Simulation summary

compound, symmetry, system, theory, remark, result
Sr6YFe(BO3)6, R-3, -, r2SCAN+U, -, elastic constant (C11) 139 GPa; elastic constant (C12) 48.6 GPa; elastic constant (C13) 57.1 GPa; elastic constant (C33) 199 GPa; elastic constant (C44) 47.7 GPa; elastic constant (C14) -1.8 GPa
olivine-type LiCdPO4, -, -, r2SCAN, -, mean electron mass 0.47 electron masses
zinc-blende CdTe, F-43m, I_Te-v_Cd pair, HSE06, -, binding energy (positive if they attract) (Fermi level at the valence band's top) 0.49 eV; binding energy (positive if they attract) (Fermi level at mid-gap) 0.95 eV; binding energy (positive if they attract) (Fermi level at the conduction band's bottom) 0.95 eV; binding energy (positive if they attract) (between neutral defects) 1.57 eV
EuVO3Cl, P21/c, -, r2SCAN, -, magnetisation 0.91 T; spin polarisation at Fermi level 100 %
CsCl-type RhIn, Pm-3m, biaxially strained by -2% in the (001) plane, SevenNet-0 (machine-learned potential), -, lowest optical phonon at the zone centre (negative if imaginary) 148.4 cm⁻¹
rhombohedral NaN3, -, -, r2SCAN, elastically unstable, elastic constant (C11) 37.9 GPa; elastic constant (C12) 14.0 GPa; elastic constant (C13) 21.8 GPa; elastic constant (C33) 104 GPa; elastic constant (C44) -6.3 GPa; elastic constant (C14) -0.4 GPa
Cu2MoTe5, P-6m2, -, r2SCAN+rVV10, -, volume 25 Å³ per atom
V2MoSe2Te4, P3m1, keeping the Nb2MoSe2Te4 lattice, PBEsol+DMFT, -, largest lasting moment of a d shell in the paramagnet 0.798 μB; largest instantaneous moment of a d shell 2.010 μB; mass enhancement of the quasiparticles 1.817